Sr4ZnIn3 in P4/mmm, (001) surface, ending in half a plane of Zn over Sr by DFT (r2SCAN) -> vacuum work function 3.49 eV
monoclinic RuFeP2 in No. 11, under biaxial strain of -0.5% in the (001) plane by r²SCAN-L -> density of states within about 0.2 eV of the Fermi energy 0.339 states/eV per atom, spin polarization P close to the Fermi level -24.40 %, maximum site-projected spin moment 0.456 μB
tetragonal Sc2Rh5GeB2 in No. 127, CB electrons by HSE06+SOC -> maximum S²σ/τ at 300 K 2.6 ×10¹⁰ W/(m K² s), maximum S²σ/τ at 600 K 8.9 ×10¹⁰ W/(m K² s), maximum S²σ/τ at 900 K 17 ×10¹⁰ W/(m K² s)
hexagonal MoRuP2 in No. 194 by DFT (r2SCAN) -> magnetization M 0.00 μ_B/atom
orthorhombic V3Cr5 in No. 65 by DFT (PBEsol) -> cell volume per atom 11.7 Å³ per atom
La6MnSn2S14 in P3 by DFT (r2SCAN) -> formation energy -1.89 eV/atom
rhombohedral AlMo4S8 in No. 160 by DFT (r2SCAN) -> formation energy -1.00 eV/atom
BaPdP2O7 in Pnma by DFT (r2SCAN) -> CBM effective mass 8.90 mₑ
trigonal PtTl2F6 in No. 164, +3% [1-100] uniaxial strain by PET-OMat-S (machine-learned potential) -> cell volume per atom 17.9 Å³ per atom
TaSiP, (100)-oriented film, ~8 Å thick, indexed on the ordered crystal's axes, outermost Ta replaced by V by DFT (r2SCAN) -> density of states within about 0.2 eV of the Fermi energy 0.382 states/eV per atom, spin polarization P close to the Fermi level -14.29 %, maximum site-projected spin moment 1.245 μB
SiS2 in I212121 by DFT (r2SCAN) -> electron density-of-states effective mass 1.0 mₑ, effective density of states for electrons at T = 300 K 2.7e+19 per cm³, energy offset of the second conduction band from the first 0.20 eV, effective hole mass 2.1 mₑ, effective hole mass for density of states calculations 3.9 mₑ, valence band effective density of states Nv at 300 K 1.9e+20 per cm³
monoclinic Cu2Au2Zn in No. 12 by DFT (r2SCAN) -> elastic modulus c46 -11.0 GPa
tetragonal SrAg2F11 in No. 140 by DFT (r2SCAN) -> elastic modulus c11 74.7 GPa, elastic modulus c12 51.4 GPa, elastic modulus c13 31.0 GPa, elastic modulus c33 52.5 GPa, elastic modulus c44 23.0 GPa, elastic modulus c66 26.7 GPa
tetragonal Cu2InGaSe4 in No. 82 by PET-OMAD-S (machine-learned potential) -> formation energy -0.43 eV/atom
Rb2USCl5 in I4mm by r²SCAN+U shifted to the HSE06 gap -> refractive index extrapolated to infinite wavelength 1.82, high-frequency dielectric constant ε∞ 3.30, index of refraction n for 589 nm light 1.88, double refraction at long wavelengths 0.153, birefringence Δn at 589 nm 0.200, Abbe number 15
Ba3In2P4 in Pnnm, at 600 K by r²SCAN+rVV10 -> 50% quantile of the κL-weighted phonon frequency distribution 38 1/cm, 90% quantile of the κL-weighted phonon frequency distribution 90 1/cm
Ge5C in Fmmm by DFT (PBEsol) -> cell volume per atom 20.1 Å³ per atom
CaSc3O4 in R-3m, (01-15) surface by DFT (r2SCAN) -> surface energy γ 0.96 J/m²
CaPd2Sn in R-3m, +1.5% uniaxial strain along [1-100] by hybrid DFT (HSE06) -> lowest zone-center optical phonon frequency (negative if imaginary) 81.35 1/cm
monoclinic LaBi3Te6 in No. 12, temperature: 900, bands: hse06, carriers: electrons, doping: 19 by r²SCAN's bands fitted to HSE06's (with spin-orbit coupling) -> electronic band gap used (HSE06 hybrid functional, spin-orbit effects included) 0.58 eV
rhombohedral NaLuO2 in No. 166 by r²SCAN+rVV10 -> cell volume per atom 12.9 Å³ per atom
CuSn3O4 in Amm2, on the lattice of CdSn3O4 by rVV10 -> lowest zone-center optical phonon frequency (negative if imaginary) 63.43 1/cm
orthorhombic Rb5SmO4 in No. 59 by hybrid DFT (HSE06) (remark: 4f levels left out) -> calculated bandgap 3.02 eV
NiCuSb in F-43m by DFT (r2SCAN) -> cell volume per atom 16.1 Å³ per atom